Simulation summary

Sc3AlO2 (space group P63/mmc) / r²SCAN / unit cell volume (12 atoms) 168.7 Å³ / volume per atom 14.06 Å³
rhombohedral SrTh₂O₂N₂ (space group No. 166) / r²SCAN+rVV10 / unit cell volume (hexagonal axes, Z = 3) 345.9 Å³ / volume per atom 16.47 Å³
orthorhombic GdNiZnGa₃ (space group No. 63) / r²SCAN / unit cell volume (Z = 4) 401.5 Å³
orthorhombic InGa₂NAs₂ (space group No. 44) / PET-OMAD-S (machine-learned potential) / unit cell volume 239.0 Å³ / number of atoms in the cell 12 / volume per atom 19.92 Å³
Rb2ZrBrCl5 (space group I4mm) / SevenNet-0 (machine-learned potential) / unit cell volume (Z = 2) 588.7 Å³
orthorhombic Ti₂NiB₂ (space group No. 65) / SevenNet-0 (machine-learned potential) / unit cell volume 105.6 Å³ / number of formula units Z 2 / volume per atom 10.56 Å³
orthorhombic Au₂Ag₆P (space group No. 71) / PET-OMAD-S (machine-learned potential) / unit cell volume (Z = 2) 297.4 Å³ / volume per atom 16.52 Å³
9R-barium manganite / MACE-MPA-0 (machine-learned potential) (remark: not the ground state) / unit cell volume (hexagonal axes) 619.5 Å³ / number of formula units Z 9
KCa2LaF8 (space group P4/mmm) / r²SCAN / unit cell volume (Z = 1) 180.6 Å³ / volume per atom 15.05 Å³
Hf3Co2Si3 (space group Cmcm) / PBE / unit cell volume (32 atoms) 487.0 Å³
cubic TiW₇ (space group No. 229) / r²SCAN / unit cell volume (16 atoms) 253.1 Å³ / volume per atom 15.82 Å³
orthorhombic Sc₂TiPt₃ (space group No. 71) / r²SCAN / unit cell volume 210.6 Å³ / number of formula units Z 2 / volume per atom 17.55 Å³
monoclinic InAl₃Ga₂PAs₅ (space group No. 8) / WC / unit cell volume (24 atoms) 567.7 Å³
tetragonal Ir₃Ni (space group No. 139) / MACE-MPA-0 (machine-learned potential) / unit cell volume (Z = 2) 109.6 Å³
triclinic InSbSe₄ (space group No. 2) / SevenNet-l3i5 (machine-learned potential) / unit cell volume (Z = 4) 665.8 Å³ / volume per atom 27.74 Å³
sphalerite zinc telluride / RPBE / unit cell volume (Z = 4) 246.0 Å³
rhombohedral CsCuF₂ (space group No. 166) / SevenNet-0 (machine-learned potential) / unit cell volume (hexagonal axes) 213.2 Å³ / number of formula units Z 3 / volume per atom 17.77 Å³
La4Si2PO8Cl (space group P21/m) / r²SCAN / unit cell volume 519.0 Å³ / number of formula units Z 2
orthorhombic Pd₅CuSn₂ (space group No. 25) / MACE-MPA-0 (machine-learned potential) / unit cell volume 129.2 Å³ / number of formula units Z 1
rhombohedral ordered In₀.₅Ga₁.₅O₃ (space group No. 146) / PBEsol / unit cell volume (hexagonal axes) 312.9 Å³ / number of atoms in the cell 30 / volume per atom 10.43 Å³
rhombohedral CuCrS₂ (copper chromium disulfide) (space group No. 166) / r²SCAN+rVV10 / unit cell volume (hexagonal axes) 218.4 Å³ / number of atoms in the cell 12
monoclinic Zr₄AgCu (space group No. 12) / r²SCAN / unit cell volume (Z = 2) 244.1 Å³
cubic RhPtAl₂ (space group No. 225) / SCAN+rVV10 / unit cell volume 214.0 Å³ / number of formula units Z 4
tetragonal ScTaRu₂ (space group No. 123) / r²SCAN / unit cell volume (4 atoms) 64.08 Å³
rhombohedral BiSbSe₂Te (space group No. 160) / LDA / unit cell volume (hexagonal axes, 15 atoms) 422.5 Å³
KInAt4 (space group Pnna) / r²SCAN / unit cell volume (24 atoms) 1179 Å³
orthorhombic Hf₆Co₄Si₃Ge₃ (space group No. 38) / SOGGA / unit cell volume 481.0 Å³ / number of formula units Z 2
orthorhombic CuGaSeTe (space group No. 24) / HSE06 / unit cell volume 397.9 Å³ / number of atoms in the cell 16
tetragonal Ta₂Ag₃ (space group No. 139) / OFR2 / unit cell volume (Z = 2) 169.2 Å³
TaNbPd (space group P4/nmm) / PBEsol / unit cell volume (Z = 2) 99.34 Å³ / volume per atom 16.56 Å³
KReO4 (space group I41/a) / r²SCAN / unit cell volume (24 atoms) 405.8 Å³
tetragonal SrCuF₄ (space group No. 140) / r²SCAN+U / unit cell volume (24 atoms) 338.9 Å³ / volume per atom 14.12 Å³